Hg3 S2 Te1 (Cc), n-type carriers by r2SCAN + SOC (remark: The undoped crystal's own electrons and holes change the coefficient by 10 μV/K or more up to 10¹⁸ per cm³ at 300 K, up to 10¹⁹ at 600 K and up to 10¹⁹ at 900 K, and the second set's often at heavier doping and lower temperature too. Those values hang on the gap, and on giving electrons and holes the same relaxation time. r2SCAN usually makes a gap too narrow) => peak τ-scaled power factor σS²/τ at 300 K 0.93 ×10¹⁰ W/(m K² s), peak τ-scaled power factor σS²/τ at 600 K 2.4 ×10¹⁰ W/(m K² s), peak τ-scaled power factor σS²/τ at 900 K 4.8 ×10¹⁰ W/(m K² s)
chalcopyrite MgSnAs₂, valence-band holes by HSE06 + SOC => peak thermoelectric power factor per relaxation time at 300 K for a thermopower magnitude of 100 μV/K or more 7.1 ×10¹⁰ W/(m K² s), peak thermoelectric power factor per relaxation time at 600 K for a thermopower magnitude of 100 μV/K or more 27 ×10¹⁰ W/(m K² s)
C₈H₈O₄Zn (P1̄), n-type carriers by r2SCAN + SOC => peak τ-scaled power factor σS²/τ at 300 K 4.3 ×10¹⁰ W/(m K² s), peak τ-scaled power factor σS²/τ at 600 K 7.6 ×10¹⁰ W/(m K² s), peak τ-scaled power factor σS²/τ at 900 K 8.9 ×10¹⁰ W/(m K² s)
Br4 I2 Pd1 Rb2 (I4/mmm), n-type carriers by r2SCAN + SOC (remark: The undoped crystal's own electrons and holes change the coefficient by 10 μV/K or more up to 10¹⁹ per cm³ at 600 K and up to 10¹⁹ at 900 K, and the second set's often at heavier doping and lower temperature too. Those values hang on the gap, and on giving electrons and holes the same relaxation time. r2SCAN usually makes a gap too narrow. HSE06 gives these bands a gap of 0.85 eV) => peak τ-scaled power factor σS²/τ at 300 K 13 ×10¹⁰ W/(m K² s), peak τ-scaled power factor σS²/τ at 600 K 37 ×10¹⁰ W/(m K² s), peak τ-scaled power factor σS²/τ at 900 K 59 ×10¹⁰ W/(m K² s)
ordered BiTe₀.₅S₂.₅ (Cmcm), valence-band holes by HSE06 + SOC => peak τ-scaled power factor σS²/τ at 300 K 17 ×10¹⁰ W/(m K² s), peak τ-scaled power factor σS²/τ at 600 K 36 ×10¹⁰ W/(m K² s), peak τ-scaled power factor σS²/τ at 900 K 54 ×10¹⁰ W/(m K² s)
gallium(II) selenide (GaSe) (P6̄m2), valence-band holes by r2SCAN + SOC => peak τ-scaled power factor σS²/τ at 300 K 5.2 ×10¹⁰ W/(m K² s), peak τ-scaled power factor σS²/τ at 600 K 13 ×10¹⁰ W/(m K² s), peak τ-scaled power factor σS²/τ at 900 K 21 ×10¹⁰ W/(m K² s)
SrAl4O7 (Pmn21), electrons by HSE06 + SOC => peak τ-scaled power factor σS²/τ at 300 K 2.7 ×10¹⁰ W/(m K² s), peak τ-scaled power factor σS²/τ at 600 K 7.7 ×10¹⁰ W/(m K² s), peak τ-scaled power factor σS²/τ at 900 K 14 ×10¹⁰ W/(m K² s)
Cd2SnGeAs4 (I-4), electrons by HSE06 + SOC => peak τ-scaled power factor σS²/τ at 300 K 0.68 ×10¹⁰ W/(m K² s), peak τ-scaled power factor σS²/τ at 600 K 1.9 ×10¹⁰ W/(m K² s), peak τ-scaled power factor σS²/τ at 900 K 3.6 ×10¹⁰ W/(m K² s)